chalcopyrite CuBS2 | r2SCAN+rVV10 | net magnetisation 0.00 μB per formula unit